DFT results

BaSrGeSe4 (space group P21/m) / r²SCAN+rVV10 / unit cell volume (14 atoms): 413.6 Å³
Mg1 Ni4 Zr1 (space group F-43m, #216) / EAM (force field) / unit cell volume: 333.6 Å³ / number of formula units Z: 4 / volume per atom: 13.90 Å³
Au2In2SnSb (space group R3m) / SG4 / unit cell volume (hexagonal axes, 18 atoms): 433.8 Å³
O5 V1 W1 (space group I4mm, #107) / PW91 / unit cell volume: 233.6 Å³ / number of formula units Z: 2
Br2 I1 O1 Ta1 (space group C2/m, #12) / rVV10 / unit cell volume: 560.3 Å³ / number of formula units Z: 4
Ge1 Ni1 Se1 (space group P213, #198) / DFT (r2SCAN) / unit cell volume (Z = 4): 195.4 Å³
La1 P2 Y1 (space group R-3m, #166) / r²SCAN+rVV10 / unit cell volume (hexagonal axes, 12 atoms): 301.7 Å³
RbCs4I3Br2 (space group P4/mmm) / DFT-PBE / unit cell volume: 461.8 Å³ / number of formula units Z: 1
cubic CdSe (space group F-43m, #216) / mBEEF / unit cell volume: 234.4 Å³ / number of formula units Z: 4
Re1 Se6 Sn1 W1 (space group Cm, #8) / PBE+D3(BJ) / unit cell volume: 385.2 Å³ / number of atoms in the cell: 18
Au2 Ni1 Pd1 Sb8 (space group I4/mmm, #139) / hybrid DFT (HSE06) / unit cell volume (Z = 2): 587.8 Å³
Hf6Ta2Si2GeC (space group C2) / HISS / unit cell volume: 407.9 Å³ / number of atoms in the cell: 24 / volume per atom: 17.00 Å³
C1 Cu1 N1 Te1 (space group R3m, #160) / PET-OMat-S+D3(BJ) (machine-learned potential) / unit cell volume (hexagonal axes): 273.8 Å³ / number of formula units Z: 3 / volume per atom: 22.82 Å³
F8 Nb1 Rh1 (space group P21/c, #14) / r²SCAN+rVV10 / unit cell volume: 549.6 Å³ / number of formula units Z: 4 / volume per atom: 13.74 Å³
Mo4 Ti1 V5 (space group P4/mmm, #123) / DFT (r2SCAN) / unit cell volume (Z = 1): 145.3 Å³ / volume per atom: 14.53 Å³
Au1 Mn6 O24 P7 (space group P21/m, #11) / r²SCAN+U / unit cell volume (76 atoms): 901.4 Å³ / volume per atom: 11.86 Å³